Simulation summary

Within HSE06+D3, AlB<sub>31</sub>N<sub>32</sub> (Imm2, #44) is found to have a net moment of 0.00 μB/formula unit.
CuHg<sub>3</sub>Mg<sub>2</sub>O<sub>6</sub> (C2/m, #12) was studied in PBEsol+SOC (remark: another spin order may be lower), where its net moment equals 1.00 μB/formula unit.
As<sub>2</sub>K<sub>3</sub>Mn<sub>2</sub>Sb<sub>2</sub> (P4mm, #99) was studied in DFT-PBE, where its net magnetic moment equals 0.00 μB/formula unit.
BiPoY<sub>2</sub> (R-3m, #166) was studied in r2SCAN+rVV10, where its total magnetic moment per formula unit equals 0.00 Bohr magnetons.
Within DFT (r2SCAN), Li<sub>2</sub>O<sub>22</sub>W<sub>7</sub>Y<sub>4</sub> (P3, #143) is found to have a net moment of 0.00 μB/formula unit.
Within OFR2, Ir<sub>2</sub>Mn (Cmmm, #65) (remark: other calculations of this phase find no net moment) is found to have a net moment per formula unit of 2.59 μB.
LaMg2Ge2 (P4/mmm) was studied in DFT (r2SCAN), where its total spin moment per formula unit equals 0.00 μB.
Within DFT-PBEsol, FFeO<sub>4</sub>Te (C2/c, #15) (remark: not the ground state) is found to have a magnetic moment of 5.00 μB per formula unit.